Calculated properties

DFT (r2SCAN) run on tetragonal ordered Mg0.8Zn0.2O (I4/m), +0.5% isotropic strain within the (100) plane finished: E_strain = 0.435 meV atom⁻¹, direction-averaged in-plane stress σ_ip (positive for tension) = 1.713 GPa
r2SCAN+U+rVV10 run on monoclinic Cl7 Na1 Ti2 (P21/m) finished: Ti quadrupolar coupling magnitude = 35.2 MHz, position of the highest-frequency peak in the titanium NQR spectrum = 7.54 MHz
hybrid DFT (HSE06) run on TaMo2Te2Se4 (P3m1) finished: largest magnitude of the magnetisation integrated over one Ta-centred atomic sphere = 0.32 μ_B, largest magnitude of the magnetisation integrated over one Te-centred atomic sphere = 0.12 μ_B
DFT (r2SCAN) run on monoclinic Ag1 Ga2 Zn1 (C2/c) finished: Zn–Ga nearest-neighbor distance = 2.58 Å, Ag–Ga nearest-neighbor distance = 2.63 Å
DFT (r2SCAN) run on tetragonal Ca1 Cl2 H2 Yb1 (P4mm), T/K = 600 finished: κ_lat (a axis) = 1.8 W/(m·K), κ_ph ∥ b = 1.8 W/(m·K), c-axis phonon thermal conductivity k_ph = 0.57 W/(m·K)
DFT (r2SCAN) run on L12 Fe3Ni finished: formation energy = 0.0 eV/atom
r2SCAN+U run on orthorhombic F1 Np1 O4 P1 (Pnma) finished: magnitude of the Np spin magnetic moment with spin-orbit coupling = 2.47 μ_B
DFT (r2SCAN) run on orthorhombic Al5 N3 O3 (Pmm2) finished: m_e*[001] = 0.43 m0, electron effective mass m_e* along the a direction = 0.46 m0, electron effective mass m_e* along the b direction = 0.87 m0
r2SCAN, harmonic run on theta-tantalum nitride finished: phonon cutoff frequency from r2SCAN = 641 1/cm, r2SCAN minimum phonon frequency ω_min over cell-doubling modes (< 0 if imaginary) = 151 1/cm, ω_upper/ω_lower of the lowest phonon gap (r2SCAN, 1 for no gap) = 1.69
DFT (r2SCAN) run on monoclinic Au1 Mg8 Pt2 (C2/m) finished: DOS(E_F) (with SOC) = 0.35 per eV per atom
r2SCAN+rVV10 run on triclinic C10H24Mn2O14 (P-1) finished: ratio of bulk modulus to shear modulus = 2.20, longitudinal sound velocity v_L = 4.73 km/s, shear wave velocity = 2.52 km/s, average elastic wave velocity v_m = 2.81 km/s, Debye characteristic temperature = 409 K, κ_ph,min = 1.3 W/(m·K)
r2SCAN+U+rVV10 run on monoclinic iron(II) perrhenate (C2/m) finished: energy above the convex hull = 0.0 meV atom⁻¹, ρ_calc = 5.82 g/cm^3, ΔE_f with SOC = -1.759 eV/atom
HISS run on B2 ScIr (Pm-3m), (110) surface, 9.0 Å film (remark: doubtful) finished: workfunction = 4.2 eV
r2SCAN+U run on FeInIrO6 (P-31c) finished: energy above the convex hull = 145 meV atom⁻¹, ρ_calc = 7.57 g/cm^3, ΔE_f with SOC = -1.236 eV/atom
MACE-MPA-0 (machine-learned potential) run on tetragonal Ag1 Nb1 Zr2 (P4/mmm) finished: softest optical mode frequency at q = 0 (negative if unstable) = 98.87 1/cm
r2SCAN+rVV10 run on monoclinic Cl8 Ga3 Tl1 (C2/m) finished: m*_DOS (electrons) = 2.1 m0, N_c at 300 K = 7.9e+19 per cm³, spacing of the two lowest CBs = 0.32 eV, hole mass = 4.2 m0, hole DOS mass m_dh = 7.0 m0, N_V (300 K) = 4.6e+20 per cm³